Calculated properties

We ran HISS on the (10-11) surface of CaMg2P2O8 (space group P-3) (11.5 Å film) and found that its calculated smallest direct gap is 7.047 eV.